DFT (r2SCAN) predicts that Ti2TaSb (Ama2) has a density of states at the Fermi level with spin-orbit coupling of 0.85 per eV per atom. r2SCAN+rVV10 gives BaSn₂Te₄ (I422, No. 97) a density of states at the Fermi level with spin-orbit coupling of 0.29 per eV per atom. DFT (r2SCAN) predicts that Sr2ZnSn3 (P63/mmc) has a density of states at the Fermi level with spin-orbit coupling of 0.08 per eV per atom. DFT (r2SCAN) predicts that RhPtCuIn (F4̄3m, No. 216) has a density of states at the Fermi level with spin-orbit coupling of 0.25 per eV per atom. r2SCAN+rVV10 gives Ho₅PdSb₂ (Pnma, No. 62) (remark: 4f levels left out) a density of states at the Fermi level with spin-orbit coupling of 0.58 per eV per atom. DFT (r2SCAN) gives Ca₃MgAu₃ (Cmcm, No. 63) a density of states at the Fermi level with spin-orbit coupling of 0.47 per eV per atom. r2SCAN+rVV10 predicts that Cu₂Te₂Se₅ (C2/m, No. 12) has a density of states at the Fermi level with spin-orbit coupling of 0.19 per eV per atom. DFT (r2SCAN) gives HfW₃Fe₈ (P3m1, No. 156) a density of states at the Fermi level with spin-orbit coupling of 0.84 per eV per atom and a SOC-corrected cohesive energy of 5.40 eV per atom.